Calculated properties

compound, symmetry, system, experiment, method, remark, result
Zr12Sn3TcO32, Fmm2, -, -, DFT-r2SCAN, the magnetic order is undecided, highest magnetic moment on any atom 1.71 μB; magnetization 0.06 T; FM stabilisation energy against the most favourable competing order 0.0 meV per magnetic atom
Hg2P3Cl(110), C2/c, terminated by P over Hg, -, DFT-r2SCAN, -, directionally averaged tensile surface stress 0.6 N/m
Li2TbSbS4, P2/m, -, -, DFT-r2SCAN, -, hole effective mass mh* at 14° from [001] 0.18 m_0; hole effective mass mh* at 14° from the (100) normal 0.68 m_0; hole mass along the b-axis 1.0 m_0
scandium(III) sulfide (Sc2S3), C2/c, -, -, HSE06 + SOC, -, "thermopower S (undoped, T = 900 K) -409 uV/K"
MgRhGa, P-62m, -, -, DFT-r2SCAN, -, ΔEf -0.5 eV per atom
Cu2Ni3Sn2, R-3m, -, -, MACE-MPA-0 (machine-learned potential), -, minimum optical phonon frequency ω_min at the Γ point (imaginary modes negative) 42.98 1/cm
Fr2LiCeBr6, Fm-3m, -, -, DFT-HSE06, -, highest Ce on-site moment magnitude within atom-centered spheres 0.99 μB
amorphous 78Al2O3-22B2O3 (mol%), -, -, -, r2SCAN+rVV10, a learned potential made the glass, density 2.982 g/cm^3; modulus of elasticity 147.390 GPa; average cation coordination number 4.396; bond length averaged over all bonds 1.754 Å; energy of formation ΔEf -3.054 eV per atom
Na2TlBiI6, R3, -, -, r2SCAN+rVV10, -, Tl 6s orbital occupancy per atom 2.0; occupied Tl 6s band center relative to the valence band maximum -4.06 eV; Tl 6p orbital occupancy per atom 1.0; Bi 6s orbital occupancy per atom 2.0; occupied Bi 6s band center relative to the valence band maximum -10.51 eV; Bi 6p orbital occupancy per atom 2.3
Pnma Ru4Si3(001) on Fm-3m PbS(100), -, -, -, r2SCAN+rVV10, -, shortest interatomic distance across the interface 2.17 Å; dipole-induced potential shift at the interface 0.588 eV
ordered Ba0.5Sr0.25Ca0.25S, Cmmm, -, -, DFT-PBEsol, -, calculated band gap 2.1 eV
tungsten mononitride (WN), Pm-3m, -, -, DFT-r2SCAN, -, superconducting transition temperature for μ* = 0.10 3.7 K; superconducting transition temperature for μ* = 0.16 1.5 K
NiTeO4, P2_1/c, -, -, r2SCAN+U, -, net magnetic moment μ 0.0 μ_B/atom
ferric oxide (Fe2O3), R-3, -, "Fe2O3 (hematite, R-3c): bulk modulus = 206.6 GPa (298 K, adiabatic)", r2SCAN+U, -, B0 172 GPa
CuFe3Cr8S16, P-4m2, -, -, DFT-r2SCAN, -, DOS at the Fermi level 0.29 per eV per atom
SiAsS, P-1, under uniaxial strain of -1.2% in the [100] direction, -, HSE06+D3, -, minimum optical phonon frequency ω_min at the Γ point (imaginary modes negative) 115.5 1/cm
sodium disilicate (Na2Si2O5), I4/m, -, -, DFT-HSE06, -, calculated minimum direct band gap 5.94 eV
chalcopyrite silver indium sulfide(101), -, -, -, "HSE06, as a correction to r2SCAN+rVV10", -, surface ionization energy (HSE06) 6.30 eV; depth of the HSE06 conduction band edge below the vacuum level at the most stable surface 4.74 eV
Ca2AgGeSi2, Fmmm, -, -, DFT-r2SCAN, -, (ρλ)_max (worst transport axis) 98.8 ×10⁻¹⁶ Ω m²
amorphous 52In2O3-48Ga2O3 (mol%), -, -, -, r2SCAN+rVV10, a learned potential made the glass; this method failed its lab check; its conductivities tend to be low, harmonic (Allen-Feldman) thermal conductivity at 100 K 0.445 W/(m K); harmonic (Allen-Feldman) thermal conductivity at 150 K 0.585 W/(m K); harmonic (Allen-Feldman) thermal conductivity at 200 K 0.680 W/(m K); harmonic (Allen-Feldman) thermal conductivity at 250 K 0.745 W/(m K); harmonic (Allen-Feldman) thermal conductivity at 400 K 0.846 W/(m K); harmonic (Allen-Feldman) thermal conductivity at 500 K 0.877 W/(m K)
Ca2Mo3O8(0001), P6_3mc, -, -, DFT-r2SCAN, may be polar, specific surface energy 1.1 J m-2
Ti4Fe3Ni, Pmmm, -, -, DFT-r2SCAN, -, B0 129 GPa
Lu2Co2O3Se2, I4/mmm, -, -, DFT-r2SCAN, not the ground state, D(E) averaged from about 0.2 eV below to about 0.2 eV above EF 0.193 states/eV per atom; spin polarisation in the vicinity of the Fermi level -75.99 %; maximum site-projected spin moment 2.498 μB
In3GaAl3P7, Cm, "neutral P vacancy (site 7 of 7), 42-atom cell, μi = μi(pure element)", -, DFT (LDA), doubtful: it includes the strain energy of another functional's geometry, ΔEf 2.4 eV
Cs7TlSbTe4F23, P1, -, -, r2SCAN+rVV10, -, volume per atom 22 Å³ per atom
holmium diboride (HoB2), P6/mmm, -, -, DFT-r2SCAN, -, B0 175 GPa
MoSe, Pnma, -, -, r2SCAN+rVV10, -, net magnetic moment μ 0.0 μ_B/atom
a-Zr51B20Si15P14, -, -, -, DFT-r2SCAN, a learned potential made the glass, density 5.564 g/cm^3; energy of formation ΔEf -0.700 eV per atom
In2Ga3As2Bi3, Imm2, -, -, DFT (LDA), -, calculated band gap 0.0 eV
YTiZn4, F-43m, -, -, DFT-r2SCAN, -, ΔEf -0.3 eV per atom
wurtzite aluminum nitride, P6_3mc, complex of the Al vacancy and a Be substitutional on Al, -, DFT-HSE06, Be_Al–v_Al(-4) may not be converged; Be_Al–v_Al can rearrange into a lower defect; shallow levels aren't counted, lowest stable charge state -4 e
LaCoSn5, P4/mmm, -, -, PET-OMat-S (machine-learned potential), -, ΔEf -0.3 eV per atom